DFT results

compound; symmetry; functional; result
Cd₂GeTe₄; #82; WC; enthalpy of formation -0.18 eV atom⁻¹
ZnV₂O₄; #8; r2SCAN+U; "electron effective mass for density of states calculations 18 m_0; conduction band effective density of states N_c at 300 K 2e+21 cm⁻³; energy distance to the next-lowest conduction band with the same spin orientation 0.00 eV; m_h 7.3 m_0; density-of-states mass m_d* for holes 6.1 m_0; effective valence band density of states (300 K) 3.8e+20 cm⁻³"
Mn₄SiSb₂; #140; DFT (r2SCAN); Fermi-level DOS including spin-orbit effects 0.49 per eV per atom
BaCa₃Pt; #107; r2SCAN+rVV10; "V_zz(Ba) -1.63 ×10²¹ V/m²; Ba quadrupolar asymmetry parameter η_Q 0.00; Ba quadrupolar coupling magnitude 9.27 MHz; highest zero-field quadrupole resonance frequency of the Ba nuclei 4.64 MHz"